Simulation summary

* InSc5N6 in P2/m, monoclinic: r2SCAN unit cell volume (12 atoms) 140.1 Å³
* In2Au in P21/c, monoclinic: PBE unit cell volume (12 atoms) 303.8 Å³
* Bi8Cu2Mn7 in P-3m1, trigonal: r2SCAN+rVV10 unit cell volume 388.3 Å³, number of atoms in the cell 17
* cadmium selenide in P63/mmc, hexagonal: r2SCAN unit cell volume (Z = 2) 93.40 Å³, volume per atom 23.35 Å³